Calculated properties

At the r²SCAN level, Hf<sub>3</sub>V<sub>2</sub>C<sub>2</sub> (space group #139) shows a total spin moment of 0.00 μB/formula unit.
According to r²SCAN, V<sub>2</sub>Fe<sub>3</sub>Zn<sub>2</sub> (space group #65) has a total spin moment of 0.00 μB/formula unit.
According to GGA-PBEsol, Mn<sub>2</sub>OsSi (space group #216) has a total spin moment of 2.02 μB/formula unit.
According to LDA, La<sub>2</sub>NiC (space group #63) has a total spin moment of 0.00 μB/formula unit.